Simulation summary

Al3Te3I (Pnma)
functional: r2SCAN+rVV10
Al 3p orbital occupancy per atom: 1.9
Te 5s orbital occupancy per atom: 1.7
centre of gravity of the occupied Te 5s states with respect to the top of the valence band: -10.81 eV
Te 5p orbital occupancy per atom: 4.3
centre of gravity of the occupied Te 5p states with respect to the top of the valence band: -2.39 eV
I 5p orbital occupancy per atom: 5.3

orthorhombic La4Zn5Ge6 (No. 36)
functional: DFT-r2SCAN
Ge 4s orbital occupancy per atom: 1.5
germanium 4s band centre (filled states only, Fermi level at zero): -8.53 eV
Ge 4p orbital occupancy per atom: 3.3
germanium 4p band centre (filled states only, Fermi level at zero): -2.42 eV

Na2SiN2 (Ibam)
functional: DFT-r2SCAN
Si 3p orbital occupancy per atom: 1.1
centre of gravity of the occupied Si 3p states with respect to the top of the valence band: -4.28 eV
N 2p orbital occupancy per atom: 4.6
centre of gravity of the occupied N 2p states with respect to the top of the valence band: -2.66 eV

tetragonal calcium titanium trioxide (No. 99)
functional: DFT-r2SCAN
Ti 3d orbital occupancy per atom: 2.0
centre of gravity of the occupied Ti 3d states with respect to the top of the valence band: -3.37 eV
O 2p orbital occupancy per atom: 5.1
centre of gravity of the occupied O 2p states with respect to the top of the valence band: -2.36 eV

MgFeO(PO4) (Cc)
functional: r2SCAN+U
Fe 3d orbital occupancy per atom: 5.6
centre of gravity of the occupied Fe 3d states with respect to the top of the valence band: -5.68 eV
P 3p orbital occupancy per atom: 1.0
centre of gravity of the occupied P 3p states with respect to the top of the valence band: -6.01 eV
O 2p orbital occupancy per atom: 5.2
centre of gravity of the occupied O 2p states with respect to the top of the valence band: -3.46 eV

orthorhombic Au5CdAl2 (No. 71)
functional: DFT-r2SCAN
Au 5d orbital occupancy per atom: 9.7
gold 5d band centre (filled states only, Fermi level at zero): -5.07 eV
Cd 4d orbital occupancy per atom: 10
cadmium 4d band centre (filled states only, Fermi level at zero): -9.32 eV
Al 3p orbital occupancy per atom: 2.3
aluminum 3p band centre (filled states only, Fermi level at zero): -4.13 eV

PbS (Pnma)
functional: r2SCAN+rVV10
Pb 6s orbital occupancy per atom: 1.9
centre of gravity of the occupied Pb 6s states with respect to the top of the valence band: -6.95 eV
Pb 6p orbital occupancy per atom: 1.6
S 3p orbital occupancy per atom: 4.7
centre of gravity of the occupied S 3p states with respect to the top of the valence band: -2.16 eV

Bi2GeTe4 (R-3m)
functional: r2SCAN+rVV10
Te 5s orbital occupancy per atom: 1.8
centre of gravity of the occupied Te 5s states with respect to the top of the valence band: -10.92 eV
Te 5p orbital occupancy per atom: 4.3
centre of gravity of the occupied Te 5p states with respect to the top of the valence band: -2.42 eV

orthorhombic NaCuTiS3 (No. 62)
functional: DFT-r2SCAN
Cu 3d orbital occupancy per atom: 9.6
centre of gravity of the occupied Cu 3d states with respect to the top of the valence band: -2.83 eV
Ti 3d orbital occupancy per atom: 2.6
centre of gravity of the occupied Ti 3d states with respect to the top of the valence band: -3.33 eV
S 3p orbital occupancy per atom: 4.8
centre of gravity of the occupied S 3p states with respect to the top of the valence band: -3.41 eV

tetragonal ordered CdSn0.5Si0.5As2 (No. 121)
functional: r2SCAN+rVV10
Cd 4d orbital occupancy per atom: 10
cadmium 4d band centre (filled states only, Fermi level at zero): -8.71 eV
Sn 5s orbital occupancy per atom: 1.3
tin 5s band centre (filled states only, Fermi level at zero): -8.16 eV
Sn 5p orbital occupancy per atom: 2.2
Si 3p orbital occupancy per atom: 2.4

monoclinic Li2Nb4O11 (No. 15)
functional: DFT-r2SCAN
Nb 4d orbital occupancy per atom: 2.5
centre of gravity of the occupied Nb 4d states with respect to the top of the valence band: -3.68 eV
O 2p orbital occupancy per atom: 4.9
centre of gravity of the occupied O 2p states with respect to the top of the valence band: -2.24 eV

orthorhombic Sc6AuIn5 (No. 65)
functional: DFT-r2SCAN
Sc 3d orbital occupancy per atom: 1.9
scandium 3d band centre (filled states only, Fermi level at zero): -1.50 eV
Au 5d orbital occupancy per atom: 9.6
gold 5d band centre (filled states only, Fermi level at zero): -4.84 eV
In 5s orbital occupancy per atom: 1.2
indium 5s band centre (filled states only, Fermi level at zero): -5.92 eV

triclinic Au13Ga2 (No. 2)
functional: DFT-r2SCAN
Au 5d orbital occupancy per atom: 9.7
gold 5d band centre (filled states only, Fermi level at zero): -4.37 eV
Ga 4s orbital occupancy per atom: 1.4
gallium 4s band centre (filled states only, Fermi level at zero): -6.83 eV
Ga 4p orbital occupancy per atom: 2.4
gallium 4p band centre (filled states only, Fermi level at zero): -4.32 eV

triclinic C13H22N2O2 (No. 2)
functional: r2SCAN+rVV10
N 2p orbital occupancy per atom: 3.7
centre of gravity of the occupied N 2p states with respect to the top of the valence band: -4.88 eV

tetragonal Cs5Hg19 (No. 87)
functional: DFT-r2SCAN
Cs 5p orbital occupancy per atom: 6.0
cesium 5p band centre (filled states only, Fermi level at zero): -10.17 eV
Hg 5d orbital occupancy per atom: 10
mercury 5d band centre (filled states only, Fermi level at zero): -7.51 eV

orthorhombic La6CuGa5 (No. 65)
functional: DFT-r2SCAN
Ga 4s orbital occupancy per atom: 1.2
gallium 4s band centre (filled states only, Fermi level at zero): -5.84 eV
Ga 4p orbital occupancy per atom: 2.0
gallium 4p band centre (filled states only, Fermi level at zero): -1.36 eV

LaMgAgSn2 (I-4m2)
functional: DFT-r2SCAN
Sn 5s orbital occupancy per atom: 1.5
tin 5s band centre (filled states only, Fermi level at zero): -7.98 eV
Sn 5p orbital occupancy per atom: 3.3
tin 5p band centre (filled states only, Fermi level at zero): -2.82 eV

tetragonal Ag2NiVS4 (No. 111)
functional: DFT-r2SCAN
S 3p orbital occupancy per atom: 4.7
centre of gravity of the occupied S 3p states with respect to the top of the valence band: -3.95 eV

tetragonal LaPtBN (No. 129)
functional: DFT-r2SCAN
B 2p orbital occupancy per atom: 2.1
boron 2p band centre (filled states only, Fermi level at zero): -5.32 eV
N 2p orbital occupancy per atom: 3.9
nitrogen 2p band centre (filled states only, Fermi level at zero): -4.34 eV

tetragonal Cu9Au2Zn (No. 123)
functional: DFT-r2SCAN
Cu 3d orbital occupancy per atom: 9.8
copper 3d band centre (filled states only, Fermi level at zero): -2.90 eV
Au 5d orbital occupancy per atom: 9.7
gold 5d band centre (filled states only, Fermi level at zero): -5.25 eV
Zn 3d orbital occupancy per atom: 10
zinc 3d band centre (filled states only, Fermi level at zero): -7.70 eV

rhombohedral Sc4PdZnGa2 (No. 166)
functional: DFT-r2SCAN
Ga 4s orbital occupancy per atom: 1.3
gallium 4s band centre (filled states only, Fermi level at zero): -6.68 eV
Ga 4p orbital occupancy per atom: 2.9
gallium 4p band centre (filled states only, Fermi level at zero): -2.35 eV

Sr2PdIn2 (C2/m)
functional: DFT-r2SCAN
Pd 4d orbital occupancy per atom: 9.5
palladium 4d band centre (filled states only, Fermi level at zero): -2.95 eV
In 5s orbital occupancy per atom: 1.5
indium 5s band centre (filled states only, Fermi level at zero): -5.32 eV
In 5p orbital occupancy per atom: 2.6
indium 5p band centre (filled states only, Fermi level at zero): -1.67 eV

rhombohedral Sn3W(PO4)6 (No. 146)
functional: DFT-r2SCAN
Sn 5s orbital occupancy per atom: 0.6
centre of gravity of the occupied Sn 5s states with respect to the top of the valence band: -8.42 eV
Sn 5p orbital occupancy per atom: 0.9
centre of gravity of the occupied Sn 5p states with respect to the top of the valence band: -5.67 eV
W 5d orbital occupancy per atom: 3.1
centre of gravity of the occupied W 5d states with respect to the top of the valence band: -5.36 eV

tetragonal BaCrCoP2 (No. 119)
functional: DFT-r2SCAN
P 3p orbital occupancy per atom: 4.2
phosphorus 3p band centre (filled states only, Fermi level at zero): -3.58 eV

hexagonal Y8AgIn3 (No. 186)
functional: DFT-r2SCAN
Y 4d orbital occupancy per atom: 2.0
yttrium 4d band centre (filled states only, Fermi level at zero): -1.50 eV
Ag 4d orbital occupancy per atom: 9.7
silver 4d band centre (filled states only, Fermi level at zero): -5.34 eV
In 5s orbital occupancy per atom: 1.2
indium 5s band centre (filled states only, Fermi level at zero): -5.85 eV

monoclinic C10H20I2N2O2Si2 (No. 14)
functional: r2SCAN+rVV10
C 2p orbital occupancy per atom: 3.0
centre of gravity of the occupied C 2p states with respect to the top of the valence band: -4.99 eV
O 2p orbital occupancy per atom: 4.6
centre of gravity of the occupied O 2p states with respect to the top of the valence band: -5.24 eV
I 5p orbital occupancy per atom: 5.6
centre of gravity of the occupied I 5p states with respect to the top of the valence band: -0.20 eV

Mg6ZnGa (I4/mmm)
functional: DFT-r2SCAN
Zn 3d orbital occupancy per atom: 10
zinc 3d band centre (filled states only, Fermi level at zero): -7.66 eV
Ga 4s orbital occupancy per atom: 1.7
gallium 4s band centre (filled states only, Fermi level at zero): -6.34 eV
Ga 4p orbital occupancy per atom: 3.7
gallium 4p band centre (filled states only, Fermi level at zero): -2.83 eV

tetragonal zinc aluminum sulfide (No. 121)
functional: DFT-r2SCAN
Zn 3d orbital occupancy per atom: 10
centre of gravity of the occupied Zn 3d states with respect to the top of the valence band: -5.97 eV
Al 3p orbital occupancy per atom: 1.6
S 3p orbital occupancy per atom: 4.9
centre of gravity of the occupied S 3p states with respect to the top of the valence band: -2.30 eV

monoclinic La11Co4Ge6 (No. 12)
functional: DFT-r2SCAN
Ge 4s orbital occupancy per atom: 1.4
germanium 4s band centre (filled states only, Fermi level at zero): -7.81 eV
Ge 4p orbital occupancy per atom: 3.1
germanium 4p band centre (filled states only, Fermi level at zero): -1.60 eV

monoclinic NbPd2Au (No. 6)
functional: DFT-r2SCAN
Nb 4d orbital occupancy per atom: 4.1
niobium 4d band centre (filled states only, Fermi level at zero): -2.92 eV
Pd 4d orbital occupancy per atom: 9.2
palladium 4d band centre (filled states only, Fermi level at zero): -3.43 eV
Au 5d orbital occupancy per atom: 9.5
gold 5d band centre (filled states only, Fermi level at zero): -5.41 eV

La3YCu4 (P4/mmm)
functional: DFT-r2SCAN
Cu 3d orbital occupancy per atom: 9.7
copper 3d band centre (filled states only, Fermi level at zero): -3.07 eV

monoclinic Ca4PdIn (No. 15)
functional: DFT-r2SCAN
Pd 4d orbital occupancy per atom: 9.7
palladium 4d band centre (filled states only, Fermi level at zero): -3.19 eV
In 5s orbital occupancy per atom: 1.7
indium 5s band centre (filled states only, Fermi level at zero): -5.31 eV
In 5p orbital occupancy per atom: 3.7
indium 5p band centre (filled states only, Fermi level at zero): -1.26 eV